Calculated properties

## L12 FeNi3 (Pm-3m)
r2SCAN0 results
net moment per formula unit: 6.09 μB

## intermetallic Sc2ZrCo (#62)
r2SCAN results
magnetic moment: 0.00 μB per formula unit